First-principles data

crystal & symmetry & measured & functional & vibrational entropy (50 K) [J/(mol K)] & vibrational entropy (100 K) [J/(mol K)] & vibrational entropy (200 K) [J/(mol K)] & vibrational entropy (298 K) [J/(mol K)] & vibrational entropy (600 K) [J/(mol K)] & vibrational entropy (1000 K) [J/(mol K)] \\
\hline
SrRuF6 & C2 & - & DFT (r2SCAN) & 24.0 & 70.4 & 152.8 & 215.2 & 341.6 & 440.8 \\
Hf₂K₅F₁₃ & C2/m & - & DFT (r2SCAN) & 60 & 182 & 402 & 566 & 890 & 1140 \\
Ti₂CaO₅ & Pmmn & - & DFT (r2SCAN) & 6.4 & 29.6 & 89.6 & 142.4 & 259.2 & 356.0 \\
ZnCd₂MgTe₄ & I4̄ & - & r2SCAN+rVV10 & 69.6 & 154.4 & 272.0 & 347.2 & 484.0 & 585.6 \\
thallium indium sulfide-III (TlInS2) & - & - & DFT (r2SCAN) & 34.4 & 72.8 & 128.8 & 165.6 & 233.6 & 284.0 \\
Ca₃SF₃ & R3̄ & - & DFT (r2SCAN) & 8.4 & 43.4 & 121.8 & 182.0 & 297.5 & 385.0 \\
MgHgSe2 & Cm & - & r2SCAN+rVV10 & 39.2 & 76.8 & 131.6 & 168.4 & 236.0 & 286.4 \\
Ge₅Si₁₁ & Cm & - & DFT (r2SCAN) & 24 & 93 & 238 & 360 & 613 & 810 \\
MgAg₂GeTe₄ & I4̄2m & - & r2SCAN+rVV10 & 79.2 & 164.8 & 282.4 & 357.6 & 494.4 & 596.0 \\
Ga₄Ti₂Zr & I4/mmm & - & DFT (r2SCAN) & 18.2 & 68.6 & 158.2 & 221.2 & 338.8 & 427.0 \\
CdMgS₂ & Pna2₁ & - & DFT (r2SCAN) & 16.4 & 42.4 & 88.8 & 122.8 & 188.8 & 238.8 \\
TaCoSr₂O₆ & Fm3̄m & - & r2SCAN+U & 13 & 53 & 137 & 208 & 359 & 480 \\
AuRbH₄ & C2/c & - & DFT (r2SCAN) & 37.8 & 70.8 & 114.0 & 144.0 & 211.2 & 272.4 \\
Ru₄MnBa₁₀O₂₀ & I4/mmm & - & r2SCAN+U & 74 & 256 & 616 & 896 & 1456 & 1890 \\
Ba₂TeSe₅ & Cm & - & r2SCAN+rVV10 & 70.4 & 164.8 & 288.0 & 364.8 & 501.6 & 603.2 \\
2H-niobium(IV) selenide (NbSe2) & - & standard entropy 103.5 J/(mol K) (298.15 K) & r2SCAN+rVV10 & 9.0 & 30.6 & 69.6 & 96.6 & 147.0 & 184.8 \\
barium nitridoborate (Ba3B2N4) & P2₁2₁2₁ & - & DFT (r2SCAN) & 33.3 & 90.0 & 179.1 & 243.0 & 371.7 & 477.0 \\
2-manganese tetraphosphide (MnP4) & P1̄ & - & DFT (r2SCAN) & 1.5 & 11.5 & 48.5 & 84.0 & 160.5 & 222.0 \\
PtNiF₆ & R3̄ & - & r2SCAN+U & 12.8 & 46.4 & 118.4 & 176.8 & 300.8 & 398.4 \\
RbMoS₂O₈ & P3̄ & - & r2SCAN+U & 30 & 82 & 172 & 242 & 403 & 541 \\
ZnMgGeO₄ & P4₁22 & - & DFT (r2SCAN) & 3.5 & 19.6 & 65.1 & 109.2 & 210.7 & 295.4 \\
SnCr₂TeO₈ & Cmmm & - & r2SCAN+U & 6 & 32 & 109 & 184 & 356 & 499 \\
VNbMnO₆ & Cm & - & r2SCAN+U & 10.8 & 42.3 & 114.3 & 175.5 & 307.8 & 415.8 \\
PtNd₂BaO₅ & P4/mbm & - & DFT (r2SCAN) & 24.3 & 77.4 & 171.9 & 242.1 & 384.3 & 495.9 \\
Ru₂GdB₂ & Fddd & - & DFT (r2SCAN) & 13.5 & 41.5 & 89.5 & 126.5 & 203.5 & 264.5 \\
RbCoF3 & Pm-3m & - & r2SCAN+U & 10.5 & 41.0 & 99.0 & 141.5 & 224.0 & 286.5 \\
WMo & Fd-3m & - & DFT (r2SCAN) & 3.2 & 16.4 & 42.0 & 60.0 & 93.6 & 118.8 \\
IrTe6Br3 & R-3c & - & r2SCAN+rVV10 & 85 & 197 & 349 & 444 & 616 & 743 \\
Sc₂CaSe₄ & P2/m & - & r2SCAN+rVV10 & 21.0 & 77.0 & 171.5 & 235.2 & 353.5 & 441.7 \\
Ca2Sc2Si2O & I4/mmm & - & DFT (r2SCAN) & 8.4 & 43.4 & 121.1 & 179.9 & 294.0 & 381.5 \\
AgLaCaTe₂Se & Cmcm & - & r2SCAN+rVV10 & 45.6 & 116.4 & 209.4 & 267.0 & 370.2 & 446.4 \\
Mo₇La₇O₃₀ & R3̄ & - & r2SCAN+U & 75 & 255 & 625 & 928 & 1588 & 2121 \\